## TiLi2Cl6 [R-3]
r²SCAN+rVV10 results
V/N: 20.9 Å³/atom

## PbAgNi2 [P4/mmm]
DFT (LDA) results
V/N: 14.4 Å³/atom